According to HSEsol, HgOS (space group P63) has a total magnetic moment of 0.00 μB per formula unit.
At the r2SCAN level, the titanium copper indium carbide Ti₄CuInC₂ (space group P6̄m2) shows a total spin moment per formula unit of 0.75 μB.
At the HSE06 level, the Sr-Ce-Hg compound SrCeHg₂ (space group P4/mmm) (remark: another spin order may be lower) shows a total magnetic moment per formula unit of 1.07 μB.
According to r2SCAN, BaGaSiH (space group P3̄m1) has a net moment of 0.00 μB/formula unit.
According to r2SCAN+rVV10, SrAlSiN3 (space group Cc) has a magnetic moment of 0.00 μB/formula unit.
At the r2SCAN level, Cd₂SiO₄ (space group I4/mmm) shows a net moment of 0.00 μB/formula unit.
According to PBEsol, the thulium silver telluride Tm₆AgTe₂ (space group P6̄2m) (remark: 4f moments left out) has a net moment of 0.00 μB/formula unit.
At the r2SCAN level, the Ta-Ni compound Ta₇Ni₆ (space group R3̄m) shows a net moment per formula unit of 0.00 μB.
According to r2SCAN, the Y-Fe-Zn compound YFe₄Zn₈ (space group I4/mmm) has a net magnetic moment of 0.00 μB/formula unit.
At the PBEsol level, Sr₂CoZnO₂Se₂ (space group P3m1) (remark: not the ground state; doubtful: the cells may be in different spin or electronic states, so their differences needn't come from the stated change) shows a net magnetic moment of 2.97 μB/formula unit.
According to vdW-DF-cx, 3R-TaS₂ has a total magnetic moment of 0.00 μB/formula unit.
At the r2SCAN+U level, MnAsO₄ (space group Cc) shows a magnetic moment of 4.00 μB per formula unit.
According to vdW-DF-cx, the platinum selenide Pt₃Se₄ (space group R3̄m) has a net moment of 0.00 μB per formula unit.
According to r2SCAN, the cobalt phosphide Co₂P (space group Fm3̄m) has a net magnetic moment per formula unit of 0.00 μB.
According to r2SCAN, the thorium arsenide ThAs (space group Fm3̄m) has a magnetic moment of 0.00 μB per formula unit.
At the r2SCAN level, the barium gallium titanium nitride Ba₃GaTiN₄ (space group P1) shows a net moment per formula unit of 0.00 μB.
According to r2SCAN, the Sc-Ir-Cu compound Sc₂IrCu (space group Fm3̄m) has a net magnetic moment of 0.00 μB/formula unit.
According to WC, the Fe-Pb compound FePb₄ (space group P4/mcc) (remark: another spin order may be lower) has a magnetic moment per formula unit of 2.22 μB.
At the revPBE level, the lithium manganese fluoride LiMnF₃ (space group P2₁3) (remark: not the ground state) shows a magnetic moment of 5.0 μB per formula unit.
According to r2SCAN, ScMgRhPt (space group F-43m) has a total spin moment per formula unit of 0.00 μB.
According to r2SCAN+U, CuNiP₂O₇ (space group C2) has a net moment per formula unit of 0.00 μB.
At the r2SCAN+U level, the lithium vanadium oxide Li₂V₃O₅ (space group C2/m) shows a total magnetic moment per formula unit of 0.00 μB.
According to r2SCAN+U, O3-NaCrO₂ has a magnetic moment of 0.00 μB/formula unit.
At the r2SCAN+rVV10 level, Cu₂CdSiTe₄ (space group Pmn2₁) shows a total magnetic moment of 0.00 μB/formula unit.
According to rev-vdW-DF2, the Co-Pt-Ni compound Co₂Pt₃Ni₃ (space group Pm) (remark: another spin order may be lower) has a total magnetic moment of 6.81 μB per formula unit.
According to r2SCAN, the Li-Ni-Sn compound Li₂NiSn (space group F4̄3m) has a net magnetic moment per formula unit of 0.00 μB.
According to r2SCAN+rVV10, the chromium nickel platinum nitride CrNi₂PtN (space group P4/mmm) (remark: another spin order may be lower) has a magnetic moment of 3.86 μB/formula unit.
According to PBE+U, the nickel thallium oxide NiTl₂O₄ (space group Pnma) has a magnetic moment per formula unit of 0.00 μB.
At the r2SCAN level, Ag₂Cr₃Hf₄Si₃O₂₄ (space group Pnc2) shows a net magnetic moment of 0.00 μB per formula unit.
At the r2SCAN+rVV10 level, the potassium yttrium uranium selenide K₃Y₃USe₈ (space group R3̄m) shows a net moment of 0.00 μB/formula unit.
According to LDA (VWN), the Pt-Ni-Zn compound PtNi₂Zn (space group I4̄m2) has a net magnetic moment of 0.84 μB per formula unit.
At the r2SCANh level, half-Heusler NaMgP (space group F4̄3m) shows a total spin moment of 0.00 μB per formula unit.